formula	space group	case	method	remark	result
Y3CuGe3	No. 12	-	r2SCAN	-	mean net atomic charge of Y from Bader analysis 1.57 e; mean net atomic charge of Cu from Bader analysis -0.45 e; mean net atomic charge of Ge from Bader analysis -1.42 e
Sr2AuGaP	No. 11	-	r²SCAN+rVV10	-	strontium 4d density of states at the Fermi energy per eV per strontium atom 0.33; gold 5d density of states at the Fermi energy per eV per gold atom 0.059; gallium 4s density of states at the Fermi energy per eV per gallium atom 0.11; gallium 4p density of states at the Fermi energy per eV per gallium atom 0.32; phosphorus 3p density of states at the Fermi energy per eV per phosphorus atom 0.20
Y2Au6Si3	No. 189	-	r2SCAN	metallic, and in good metals electrons carry most of the heat	ratio of bulk modulus to shear modulus 3.99; longitudinal elastic wave velocity (vl) 3.67 km/s; shear wave velocity 1.59 km/s; mean sound velocity vm 1.80 km/s; characteristic Debye temperature Θ 199 K; κph,min 0.53 W m-1 K-1
Sr5Ca5Bi6	No. 38	-	r²SCAN+rVV10	-	bismuth 6s occupation number per atom 1.8; centroid of the occupied Bi 6s PDOS (EF = 0) -10.92 eV; bismuth 6p occupation number per atom 4.9; centroid of the occupied Bi 6p PDOS (EF = 0) -2.39 eV
C12H7Cl2NO6	No. 7	-	r²SCAN+rVV10 shifted to the HSE06 gap	-	refractive index at 32° from [001] at a wavelength of 589 nm 1.67; refractive index nb at 589 nm 1.84; refractive index at 589 nm in a direction 54° from the a axis 2.34
NiAgCu2	No. 99	-	EAM (force field)	-	wavenumber of the lowest-lying optical phonon at the Brillouin zone centre (negative if imaginary) 91.18 cm^-1
elpasolite-type Cs2AgInF6	-	-	r2SCAN	-	r2SCAN band gap without spin-orbit coupling 2.75 eV
ferroelectric orthorhombic hafnium oxide	-	nearest-neighbor Ta_Hf–Y_Hf pair	HSE06	-	total magnetisation (charge state +1) 1 μ_B; total magnetisation (charge state 0) 0 μ_B; total magnetisation (charge state -1) 1 μ_B